crystal, space group, functional, LuNiSb–YNiSb mixing energy (F-43m endmembers as reference) [meV/atom]
Lu1 Ni2 Sb2 Y1, P-4m2, DFT-LDA, 2.774